Simulation summary

Al2Ag4Ca3 (C2/m, No. 12); r2SCAN; spectral width of the hyperbolic regime: 0.00 eV; avg. Im ε_inter for λ from 800 to 2500 nm: 42
SrSiN2 (I-42d, No. 122); r2SCAN; nearest-neighbour Si–N distance: 1.75 Å; nearest-neighbour Sr–N distance: 2.61 Å
Sn3PtPd4La2 (P-4m2, No. 115); r2SCAN; Im ε_inter at ħω = 3 eV: 7.9; Im ε_inter at ħω = 5 eV: 7.0
anatase titanium dioxide, under +1.5% shear between [001] and [110]; vdW-DF-cx; strain energy per atom: 0.152 meV per atom; shear component of the stress tensor: 0.631 GPa
ordered Cs0.5Rb0.5TlBr2 (P2/m, No. 10); r2SCAN+rVV10; electron band mass: 0.47 m₀
CuAu-type In0.5Ga0.5P, O_P center, Δμ at the growth limit of lowest defect ΔHf; r2SCAN with HSE06 band edges (remark: further charges may be stable); E_f(q = +1, EF = E_VBM): 1.02 eV; E_f(q = 0, EF = E_VBM): 2.08 eV; E_f(q = -1, EF = E_VBM): 3.07 eV; E_f(q = -2, EF = E_VBM): 5.57 eV
C7H5CuN4S (P21/c); r2SCAN+rVV10 shifted to the HSE06 gap; n∞: 1.97; optical dielectric constant: 3.88; index of refraction at 589 nm: 2.10; long-wavelength Δn: 0.328; birefringence at 589 nm: 0.396; photon energy at which the direct absorption coefficient reaches 1 μm⁻¹: 2.57 eV
CuZr6As2 (P-62m, No. 189), (10-10) surface plane, thickness t = 12.8 Å; PET-OMAD-S (machine-learned potential); E_surf: 1.68 J m⁻²
AlSr2O3H (I4mm, No. 107); MACE-MPA-0 (machine-learned potential); formation energy: -2.51 eV atom⁻¹
Ru5ZrSc4 (P4/mmm, No. 123); r2SCAN; absorption cross section per particle volume (C_abs/V) for a small sphere immersed in water, 400 to 700 nm: 13 μm²/μm³; absorption cross section per particle volume (C_abs/V) for a small sphere immersed in water, 700 to 1350 nm: 9.5 μm²/μm³
amorphous Fe55Hf17B8P20; r2SCAN (remark: a learned potential made the glass); harmonic lattice specific heat CV at 100 K: 0.186 kJ/(kg K); harmonic lattice specific heat CV at 150 K: 0.251 kJ/(kg K); harmonic lattice specific heat CV at 200 K: 0.288 kJ/(kg K); harmonic lattice specific heat CV at 250 K: 0.311 kJ/(kg K); harmonic lattice specific heat CV at 300 K: 0.325 kJ/(kg K); harmonic lattice specific heat CV at 400 K: 0.341 kJ/(kg K)
diamond cubic Si (Fd-3m), interstitial F next to interstitial F; HSE06; binding energy Eb (Fermi level at the valence band maximum, positive means attraction): -0.17 eV; binding energy Eb (Fermi level in the middle of the gap, positive means attraction): 0.93 eV; binding energy Eb (Fermi level at the conduction band minimum, positive means attraction): 0.72 eV; binding energy Eb (neutral defects, positive means attraction): 2.08 eV
CuCs5P2 (P63/mmc, No. 194); HSE06; computed energy band gap: 0.76 eV
Li4NH (lithium nitride hydride) (I41/a, No. 88); GW (G0W0 from r2SCAN); computed energy band gap: 3.53 eV
NiPt2Mn3Fe2 (Pmm2, No. 25), +3% biaxial strain parallel to (001); PBEsol; density of states N(E) averaged over approximately EF ± 0.2 eV: 1.114 states/eV per atom; spin polarization ratio near the Fermi energy: 16.60 %; maximum atom-resolved spin moment: 2.827 μ_B; strain energy per atom: 11.02 meV per atom; mean biaxial stress (tension positive): 4.794 GPa
W4ZnCu3O16 (P1, No. 1); r2SCAN+U; EFG Vzz (Zn): 4.19 ×10²¹ V/m²; asymmetry parameter of the electric field gradient at Zn: 0.49; absolute value of the nuclear quadrupole coupling constant of zinc: 12.4 MHz; highest nuclear quadrupole resonance frequency of zinc: 3.56 MHz
AlMnCa2S5 (Cmc21, No. 36); r2SCAN; mean-field estimate of the ordering temperature: 79 K; Curie-Weiss temperature θCW: -70 K
LiPbScO4 (Imma); r2SCAN; computed spin-orbit-corrected direct band-gap energy: 1.75 eV
C6H6N2O8U (Pc, No. 7); r2SCAN+rVV10 shifted to the HSE06 gap; photon energy at which the direct absorption coefficient reaches 1 μm⁻¹: 4.06 eV; computed absorption threshold measured from the band-gap energy: 0.03 eV; photon energy at which the direct absorption coefficient reaches 10 μm⁻¹: 4.65 eV; direct optical absorption coefficient α at λ = 589 nm: 0.00 per μm; ideal solar cell efficiency η (thickness L = 0.5 μm, direct absorption): 0.0 %
HfNb2Ba3O9 (P-3m1, No. 164); PBEsol; density of states N(E) averaged over approximately EF ± 0.4 eV: 0.233 states/eV per atom
KNa3Au2As2 (Pm); r2SCAN; energy offset between the first and second valence bands: 0.09 eV
TiSiC2 (R3m, No. 160); vdW-DF-cx; formation energy: -0.11 eV atom⁻¹
K3UPu2S6 (C2/m); r2SCAN+rVV10; electron band mass: 6.20 m₀
C8H6IN3 (Pna21, No. 33); r2SCAN+rVV10; EFG Vzz (I): 121 ×10²¹ V/m²; asymmetry parameter of the electric field gradient at I: 0.05; absolute value of the nuclear quadrupole coupling constant of iodine: 2013 MHz; highest nuclear quadrupole resonance frequency of iodine: 603 MHz
BeTiB (P63/mmc, No. 194); r2SCAN; formation energy: -0.60 eV atom⁻¹
Al4BaSb2O12 (I4/m, No. 87), T = 300 K; r2SCAN; 50% quantile of the κL-weighted phonon frequency distribution: 71 cm⁻¹; 90% quantile of the κL-weighted phonon frequency distribution: 247 cm⁻¹
MoZrSc2O8 (Cmmm, No. 65); r2SCAN; EFG Vzz (Sc): -2.71 ×10²¹ V/m²; asymmetry parameter of the electric field gradient at Sc: 0.88; absolute value of the nuclear quadrupole coupling constant of scandium: 14.4 MHz; highest nuclear quadrupole resonance frequency of scandium: 2.83 MHz; EFG Vzz (Zr): -15.8 ×10²¹ V/m²; asymmetry parameter of the electric field gradient at Zr: 0.85
wurtzite GaN (P63mc), Fe on Ga's site next to In on Ga's site; r2SCAN; ε(+1/0) − Ev: 0.07 eV; ε(0/−1) − Ev: 2.50 eV
Ga2Pd5Sc (I4/mmm, No. 139); r2SCAN; compression modulus: 161 GPa
CrCaP2O7 (P-1, No. 2), (001) surface plane, top layer O, then O; r2SCAN+U; outward relaxation of surface O atoms relative to the slab center: -0.15 Å
AlFeCr (I4mm, No. 107); r2SCAN; bare plasma frequency ωpl: 3.24 eV; Fermi velocity vF (rms): 2.74 ×10⁵ m/s; ρ0 × λ: 13.7 ×10⁻¹⁶ Ω m²; lowest Drude plasma frequency: 2.67 eV; largest principal value of ωp: 3.49 eV; resistivity scaling figure of merit ρλ for the best axis: 11.5 ×10⁻¹⁶ Ω m²
PtBaO2 (Cmcm, No. 63); r2SCAN; electron band mass: 0.58 m₀